Calculated properties

BEEF-vdW gives the (10-10) surface of YbNiAl in P-62m (22.8 Å film) a work function of 3.05 eV.
HISS gives the (010) surface of YNiZn3 in P21/m (8.0 Å film) a work function of 3.71 eV.
r2SCAN gives the Al3Hf5N(0001) surface in #193 (outermost layer Hf2N, subsurface Hf3Al3) a work function of 3.05 eV.
vdW-DF3-opt1 predicts that a thin film exposing the (100) face of AuIrTi (about 13 Å thick (on the ordered crystal's own axes), with Pt for the outermost Au) has a work function of 5.00 eV.
r2SCAN predicts that the Ge2LiNi2(02-21) surface in #164 (no spin) has a work function of 4.06 eV.
r2SCAN+rVV10 gives the As3GeInZn(001) surface in #8 (outermost layer Zn, subsurface As) a work function of 3.78 eV.
r2SCAN gives the (112) surface of HfWSi in Pnma a work function of 4.31 eV.
r2SCAN predicts that the Ag2AlPd2(110) surface in #139 (8.2 Å film) has a work function of 4.46 eV.
r2SCAN predicts that the (10-11) surface of C40 NbSi2 in P6222 (ending in Si over NbSi) has a work function of 4.50 eV. Measurements on NbSi2 (P6222) find a work function of 4.19 eV (298 K).
r2SCAN gives the LaOSn(201) surface in #129 a work function of 3.06 eV.
r2SCAN predicts that the CSnZr3(010) surface in #63 has a work function of 4.71 eV.
r2SCAN gives the (101) surface of CeCr2Si2C in P4/mmm (ending in half a plane of CrC over Si) a work function of 4.32 eV.
r2SCAN predicts that the (100) surface of Ir3Zn in Imm2 (4.1 Å film) has a work function of 4.67 eV.
r2SCAN predicts that the (021) surface of Y3Pt2Si2 in Cmcm (ending in Pt over Y) has a work function of 3.04 eV.
HISS+SOC predicts that the (110) surface of Zr2Pt2AlBi in I-42d (6.7 Å film) has a work function of 4.01 eV.
r2SCAN predicts that the (100) surface of V2Mn5Co2Ga3 in I4mm has a work function of 4.59 eV.